DFT-r2SCAN predicts that AgCuAl$_{2}$S$_{4}$ (space group I$\bar{4}$2m, no. 121) (remark: signs depend on the cell's orientation) has a d$_{14}$ of -2.7 pC/N and a d$_{36}$ of -3.5 pC/N.
DFT-r2SCAN gives Ag2InAsS4 (space group P1) (remark: signs depend on the cell's orientation) a d$_{11}$ of 41.6 pC/N, a d$_{12}$ of -32.0 pC/N, a d$_{13}$ of -1.0 pC/N, a d$_{14}$ of 41.6 pC/N, a d$_{15}$ of 68.6 pC/N and a d$_{16}$ of 30.4 pC/N.
r2SCAN+rVV10 and r2SCAN gives ordered Ga$_{0.8}$Al$_{0.2}$Sb (space group R3m, no. 160) (remark: signs depend on the cell's orientation) a d$_{15}$ of 2.7 pC/N, a d$_{22}$ of 1.8 pC/N, a d$_{31}$ of 1.2 pC/N and a d$_{33}$ of -2.4 pC/N.
DFT-r2SCAN gives Mg$_{2}$GaSbN$_{4}$ (space group Pmn2$_{1}$, no. 31) (remark: signs depend on the cell's orientation) a d$_{15}$ of 6.1 pC/N, a d$_{24}$ of 4.2 pC/N, a d$_{31}$ of 2.2 pC/N, a d$_{32}$ of 4.1 pC/N and a d$_{33}$ of -7.0 pC/N.
r2SCAN+rVV10 and r2SCAN predicts that ordered BaSe$_{1.5}$S$_{0.5}$ (space group P1, no. 1) (remark: signs depend on the cell's orientation) has a d$_{11}$ of 0.1 pC/N, a d$_{12}$ of -0.5 pC/N, a d$_{13}$ of 0.2 pC/N, a d$_{14}$ of 3.2 pC/N, a d$_{15}$ of -4.0 pC/N and a d$_{16}$ of 2.1 pC/N.
r2SCAN+U and HSE06 gives Ca$_{5}$Co$_{2}$Sc$_{2}$O$_{12}$ (space group C2, no. 5) (remark: signs depend on the cell's orientation) a d$_{14}$ of 0.6 pC/N, a d$_{16}$ of -1.5 pC/N, a d$_{21}$ of 0.2 pC/N, a d$_{22}$ of 0.2 pC/N, a d$_{23}$ of 0.3 pC/N and a d$_{25}$ of -0.5 pC/N.
DFT-r2SCAN gives Ag2HfF6 (space group P-62m) (remark: signs depend on the cell's orientation) a d$_{11}$ of 9.6 pC/N.
r2SCAN and HSE06 gives Cu2In2O5 (space group Pna21) (remark: signs depend on the cell's orientation) a d$_{15}$ of 0.0 pC/N, a d$_{24}$ of 0.2 pC/N, a d$_{31}$ of -0.4 pC/N, a d$_{32}$ of 0.0 pC/N and a d$_{33}$ of 0.0 pC/N.
DFT-r2SCAN predicts that Nb4Co5As5 (space group I-4) (remark: signs depend on the cell's orientation) has a d$_{14}$ of 2.2 pC/N, a d$_{15}$ of -1.5 pC/N, a d$_{31}$ of -0.7 pC/N and a d$_{36}$ of 2.0 pC/N.
DFT-r2SCAN gives Lu(CH$_{3}$ON)$_{2}$(HCO$_{2}$)$_{3}$ (space group C2, no. 5) (remark: signs depend on the cell's orientation) a d$_{34}$ of 1.8 pC/N and a d$_{36}$ of 4.6 pC/N.
DFT-r2SCAN predicts that CaTi(SO$_{4}$)$_{3}$ (space group R3c, no. 161) (remark: signs depend on the cell's orientation) has a d$_{15}$ of -0.1 pC/N, a d$_{22}$ of 3.1 pC/N, a d$_{31}$ of -0.9 pC/N and a d$_{33}$ of 4.5 pC/N.
r2SCAN+U and HSE06 predicts that Al$_{2}$VO(BO$_{3}$)$_{2}$ (space group R32, no. 155) (remark: signs depend on the cell's orientation) has a d$_{11}$ of -1.2 pC/N and a d$_{14}$ of 0.6 pC/N.
DFT-r2SCAN gives Nb$_{2}$P$_{4}$O$_{15}$ (space group P2$_{1}$, no. 4) (remark: signs depend on the cell's orientation) a d$_{14}$ of 0.4 pC/N, a d$_{16}$ of -0.2 pC/N, a d$_{21}$ of -0.2 pC/N, a d$_{22}$ of 1.6 pC/N, a d$_{23}$ of -0.1 pC/N and a d$_{25}$ of -0.2 pC/N.
DFT-r2SCAN gives Cu$_{2}$MgSiTeSe$_{3}$ (space group Cm, no. 8) (remark: signs depend on the cell's orientation) a d$_{31}$ of 0.5 pC/N, a d$_{32}$ of -3.0 pC/N, a d$_{33}$ of 2.8 pC/N and a d$_{35}$ of -1.4 pC/N.
DFT-r2SCAN gives Ba3SrMo4O16 (space group P1) (remark: signs depend on the cell's orientation) a d$_{31}$ of 0.1 pC/N, a d$_{32}$ of 0.6 pC/N, a d$_{33}$ of -0.8 pC/N, a d$_{34}$ of -0.9 pC/N, a d$_{35}$ of -1.2 pC/N and a d$_{36}$ of -1.4 pC/N.
r2SCAN+U and HSE06 predicts that Mn6O7F5 (space group Cm) (remark: signs depend on the cell's orientation) has a d$_{11}$ of -0.8 pC/N, a d$_{12}$ of 0.3 pC/N, a d$_{13}$ of -0.7 pC/N, a d$_{15}$ of 1.7 pC/N, a d$_{24}$ of -0.1 pC/N and a d$_{26}$ of 0.3 pC/N.
r2SCAN and PBEsol+U gives FeZr$_{2}$S$_{4}$ (space group Cm, no. 8) (remark: signs depend on the cell's orientation) a d$_{31}$ of -5.9 pC/N, a d$_{32}$ of 1.4 pC/N, a d$_{33}$ of 7.1 pC/N and a d$_{35}$ of -1.3 pC/N.
r2SCAN and HSE06 gives hexagonal La3MnAlS7 (space group P6_3) (remark: signs depend on the cell's orientation) a d$_{14}$ of -1.4 pC/N, a d$_{15}$ of 2.5 pC/N, a d$_{31}$ of 16.7 pC/N and a d$_{33}$ of -49.0 pC/N.
r2SCAN+rVV10 and r2SCAN predicts that gallium sesquisulfide (space group I4$_{1}$md, no. 109) (remark: signs depend on the cell's orientation) has a d$_{15}$ of -3.8 pC/N, a d$_{31}$ of -1.5 pC/N and a d$_{33}$ of 1.5 pC/N.
r2SCAN and HSE06 gives MnAl$_{2}$SeS$_{3}$ (space group P1, no. 1) (remark: signs depend on the cell's orientation) a d$_{11}$ of -0.2 pC/N, a d$_{12}$ of 0.4 pC/N, a d$_{13}$ of -0.3 pC/N, a d$_{14}$ of 3.7 pC/N, a d$_{15}$ of -0.6 pC/N and a d$_{16}$ of 0.2 pC/N.
DFT-r2SCAN gives MgZnSi$_{2}$P$_{4}$ (space group I$\bar{4}$, no. 82) (remark: signs depend on the cell's orientation) a d$_{14}$ of 1.4 pC/N, a d$_{15}$ of 0.8 pC/N, a d$_{31}$ of 0.7 pC/N and a d$_{36}$ of 1.0 pC/N.
DFT-r2SCAN predicts that HfTi$_{2}$Ni$_{4}$Sb$_{4}$ (space group I$\bar{4}$2m, no. 121) (remark: signs depend on the cell's orientation) has a d$_{14}$ of -3.9 pC/N and a d$_{36}$ of -3.1 pC/N.
DFT-r2SCAN predicts that BiAlTeO6 (space group P312) (remark: signs depend on the cell's orientation) has a d$_{14}$ of 0.9 pC/N and a d$_{22}$ of 0.1 pC/N.
r2SCAN+U and HSE06 predicts that gadolinium chromate(V) (space group I4$_{1}$22, no. 98) (remark: signs depend on the cell's orientation) has a d$_{14}$ of -3.2 pC/N.